Simulation summary

hybrid DFT (HSE06) predicts that MoNCl₃ (P-1, triclinic) has a computed smallest valence-to-conduction band gap at the same k-point of 2.712 eV. r²SCAN0 gives Ga₂ZnSTe₂Se (P1, triclinic) (+1.6% biaxial strain in the (100) plane, other dimensions held) a computed smallest valence-to-conduction band gap at the same k-point of 2.659 eV. DFT (r2SCAN) gives a sheet of SnZnSe2 (P63mc) (2 layers) a computed smallest valence-to-conduction band gap at the same k-point of 1.023 eV. DFT (r2SCAN) gives K₂Te₅ (C2/m, monoclinic) a computed smallest valence-to-conduction band gap at the same k-point of 0.600 eV. DFT (LDA) predicts that AuCl₃ (P2₁/c, monoclinic) (+3% biaxial strain in the (001) plane) has a computed smallest valence-to-conduction band gap at the same k-point of 1.003 eV. hybrid DFT (HSE06) predicts that MgZn2AsClI2 (Pm) has a computed smallest valence-to-conduction band gap at the same k-point of 2.574 eV. GW (G0W0@HSE06) predicts that ordered SnS₀.₅Se₁.₅ (Cm, monoclinic) (on the lattice of Ge2SSe3) has a computed smallest valence-to-conduction band gap at the same k-point of 3.093 eV. DFT-PBEsol gives ordered Mg₀.₁₂₅Zn₀.₈₇₅O (P3m1, trigonal) (-3% biaxial strain in the (0001) plane) a computed smallest valence-to-conduction band gap at the same k-point of 0.943 eV. hybrid DFT (HSE06) predicts that CuAlSSe (Cc) has a computed smallest valence-to-conduction band gap at the same k-point of 2.675 eV and a mh* (harmonic average over directions) of 0.554 mₑ. hybrid DFT (HSE06) gives Pb2SiO4 (Pnma) a computed smallest valence-to-conduction band gap at the same k-point of 4.478 eV. DFT (LDA) gives 3R-InCuO₂ a computed smallest valence-to-conduction band gap at the same k-point of 0.720 eV. DFT (LDA) gives Li₄OI₂ (I4/mmm, tetragonal) a computed smallest valence-to-conduction band gap at the same k-point of 4.627 eV.